Calculated properties

At the r2SCAN+rVV10 level, Ba2GeBi5 (I4mm) shows an E_hull of 136 meV/atom, a cohesion energy of 3.13 eV/atom, a DOS at EF of 0.65 per eV per atom, an unrenormalised electronic heat capacity coefficient of 12.16 mJ/(mol K²), a density ρ of 8.23 g/cm^3 and a formation energy with SOC of -0.501 eV/atom. At the r2SCAN+rVV10 level, CaGa₂Sb₂ (R3̄m) shows an E_hull of 14 meV/atom, a cohesion energy of 3.32 eV/atom, a DOS at EF of 0.04 per eV per atom, an unrenormalised electronic heat capacity coefficient of 0.45 mJ/(mol K²), a density ρ of 5.11 g/cm^3 and a formation energy with SOC of -0.543 eV/atom. According to PET-MAD, harmonic, at constant volume, on a structure that the potential relaxed and DFT didn't, Sr₄SiSe₂ (I4̄2d) has a harmonic vibrational heat capacity at T = 298 K using a machine-learning force field (MLFF) of 168.7 J/(mol K). According to r2SCAN, Ti₃Zn₃N (Fd3̄m) has a vibrational entropy at 50 K of 9.1 J/(mol K), a vibrational entropy at 100 K of 44.8 J/(mol K), a vibrational entropy at 200 K of 121.1 J/(mol K), a vibrational entropy at 298 K of 178.5 J/(mol K), a vibrational entropy at 600 K of 291.9 J/(mol K) and a vibrational entropy at 1000 K of 379.4 J/(mol K). According to r2SCAN, Y₅ZrAg₄ (P4/mmm) has an E_hull of 39 meV/atom, a cohesion energy of 4.00 eV/atom, a DOS at EF of 0.71 per eV per atom, an unrenormalised electronic heat capacity coefficient of 16.7 mJ/(mol K²) and a density ρ of 6.51 g/cm^3. At the r2SCAN+rVV10 level, Mg4Se3S (Pmn21) shows a molar heat capacity at constant volume at 50 K of 50.4 J/(mol K), a molar heat capacity at constant volume at 100 K of 105.6 J/(mol K), a molar heat capacity at constant volume at 200 K of 162.4 J/(mol K), a molar heat capacity at constant volume at 298 K of 180.8 J/(mol K), a molar heat capacity at constant volume at 600 K of 194.4 J/(mol K) and a molar heat capacity at constant volume at 1000 K of 197.6 J/(mol K). At the PBEsol+DMFT level, NbAl3 (R-3m) shows a linear specific heat coefficient γ of 5.388 mJ/(mol K²). At the r2SCAN level, SrYMgIn (F4̄3m) shows an E_hull of 89 meV/atom, a cohesion energy of 2.82 eV/atom, a DOS at EF of 0.54 per eV per atom, an unrenormalised electronic heat capacity coefficient of 5.08 mJ/(mol K²) and a density ρ of 4.36 g/cm^3. At the PBEsol level, CdPt3O6 (Cmmm) shows a frequency of the lowest Γ-point optical mode (negative values denote imaginary frequencies) of 105.1 cm⁻¹, an average linear thermal expansion coefficient at 300 K of 5.093 ppm/K, a thermodynamic Grüneisen parameter γth at 300 K of 1.266, an isobaric heat capacity at 300 K of 185.4 J/(mol K) and an absolute entropy at 298.15 K of 188.0 J/(mol K). According to PET-OMAD-S (machine-learned potential), dihafnium sulfide (Hf₂S) (P6₃/mmc) has an absolute entropy at 298.15 K of 101.55 J/(mol K). According to r2SCAN, GaAl₂Sb₃ (C222) has a frequency of the lowest Γ-point optical mode (negative values denote imaginary frequencies) of 59.97 cm⁻¹, an average linear thermal expansion coefficient at 300 K of 5.234 ppm/K, a thermodynamic Grüneisen parameter γth at 300 K of 0.663, an isobaric heat capacity at 300 K of 138.72 J/(mol K) and an absolute entropy at 298.15 K of 203.88 J/(mol K). According to PET-OMAD-S (machine-learned potential), YGa (Cmcm) has a frequency of the lowest Γ-point optical mode (negative values denote imaginary frequencies) of 96.41 cm⁻¹, an average linear thermal expansion coefficient at 300 K of 13.81 ppm/K, a thermodynamic Grüneisen parameter γth at 300 K of 1.540, an isobaric heat capacity at 300 K of 49.12 J/(mol K) and an absolute entropy at 298.15 K of 77.04 J/(mol K). According to r2SCAN+rVV10, LiZr₃Se₆ (P3̄m1) has an E_hull of 10 meV/atom, a cohesion energy of 5.15 eV/atom, a DOS at EF of 0.29 per eV per atom, an unrenormalised electronic heat capacity coefficient of 6.8 mJ/(mol K²) and a density ρ of 5.39 g/cm^3. At the r2SCAN level, Ti2Fe3Ge (P63/mmc) shows an E_hull of 0.0 meV/atom, a cohesion energy of 4.92 eV/atom, a DOS at EF of 0.38 per eV per atom, an unrenormalised electronic heat capacity coefficient of 5.34 mJ/(mol K²) and a density ρ of 6.93 g/cm^3. At the r2SCAN+rVV10, harmonic, at constant volume level, Ba₃Ag₄ (Immm) shows a Cv (r2SCAN, harmonic, T = 298 K) of 172.2 J/(mol K). According to r2SCAN+rVV10, La₅GeBi₂ (Pnma) has an E_hull of 0.0 meV/atom, a cohesion energy of 4.78 eV/atom, a DOS at EF of 0.62 per eV per atom, an unrenormalised electronic heat capacity coefficient of 11.76 mJ/(mol K²), a density ρ of 7.51 g/cm^3 and a formation energy with SOC of -0.982 eV/atom.